DFT results

Crystal; Space group; Method; Lattice vibrational entropy at 50 K [J/(mol K)]; Lattice vibrational entropy at 100 K [J/(mol K)]; Lattice vibrational entropy at 200 K [J/(mol K)]; Lattice vibrational entropy at 298 K [J/(mol K)]; Lattice vibrational entropy at 600 K [J/(mol K)]; Lattice vibrational entropy at 1000 K [J/(mol K)]
SnGeOF2; C2/m; r2SCAN+rVV10; 20.5; 53.5; 110.0; 151.0; 231.5; 294.0